Calculated properties

[rVV10] SnSe (P3m1, trigonal), -2.4% biaxial strain parallel to (0001) (remark: doubtful: it relaxed to a cell whose proportions differ from the given one's by over 8%): lowest zone-centre optic mode frequency (negative when imaginary) = 132.5 cm⁻¹
[DFT-r2SCAN] SrAl₂ (P4/nmm, tetragonal): colour parameter L* = 83, a* = -2, b* (CIELAB color) = 3, CIELAB chroma C* = 4
[r²SCAN+rVV10] C₆H₂₀Br₂N₂O₂ (P1̄, triclinic): average Bader volume of C = 8.4 Å³, average Bader volume of H = 4.6 Å³, average Bader volume of O = 18.6 Å³, average Bader volume of N = 8.8 Å³, average Bader volume of Br = 39.9 Å³
[DFT-HSE06] C28H22N2O18Sm2 (P-1) (remark: 4f levels left out): theoretical band gap E_g = 4.06 eV
[r²SCAN shifted to the HSE06 gap] Na₃AgZr₂Se₆ (C2/m, monoclinic): theoretical absorption threshold measured from the band-gap energy = 0.25 eV, lowest photon energy with direct absorption coefficient α_dir ≥ 10 μm⁻¹ = 2.14 eV, absorption coefficient at 589 nm from direct transitions = 6.3 per μm, limiting efficiency of a 0.5-micrometre-thick solar cell based on the direct absorption spectrum = 19.7 %
[r²SCAN+rVV10] P-3m1 NiTe2(0001) on P212121 GeF2(101) (remark: this method failed a lab check: work of separation): work of separation W_sep = 0.22 J/m^2
[DFT-r2SCAN] SrHCl (P4/nmm), at 300 K: ω at 50% κ_ph accumulation = 82 cm⁻¹, ω at 90% κ_ph accumulation = 144 cm⁻¹
[DFT-PBEsol] Ta₃NbRu₁₂ (Im3̄m, cubic): longitudinal wave velocity of the polycrystalline aggregate = 6.096 km/s, polycrystalline transverse sound velocity = 3.307 km/s, Debye temperature from elastic constants = 452.5 K